Computed values

Calculations on Rb2Ce2S5 (space group Cmce) with r²SCAN+rVV10 shifted to the HSE06 gap yield a computed onset above band gap of 0.00 eV, an onset of direct absorption at 10 per μm of 1.63 eV, a direct absorption at 589 nm of 33 per μm and an efficiency of an ideal solar cell 0.5 μm thick by direct absorption of 32.4 %.
Calculations on Ag2Br8CePb (space group P-1) with r²SCAN+rVV10 shifted to the HSE06 gap yield a computed onset above band gap of 0.18 eV, an onset of direct absorption at 10 per μm of 2.16 eV, a direct absorption at 589 nm of 8.5 per μm and an efficiency of an ideal solar cell 0.5 μm thick by direct absorption of 27.7 %.
Calculations on CaNiFeO(PO4)2 (space group Pnma) with r²SCAN+U shifted to the HSE06 gap yield a computed onset above band gap of 0.10 eV, an onset of direct absorption at 10 per μm of 1.92 eV, a direct absorption at 589 nm of 12 per μm and an efficiency of an ideal solar cell 0.5 μm thick by direct absorption of 25.0 %.
Calculations on AcPrS3 (space group Pnma) with r²SCAN+rVV10 shifted to the HSE06 gap (remark: 4f levels left out) yield a computed onset above band gap of 0.79 eV, an onset of direct absorption at 10 per μm of 3.28 eV, a direct absorption at 589 nm of 0.0098 per μm and an efficiency of an ideal solar cell 0.5 μm thick by direct absorption of 8.7 %.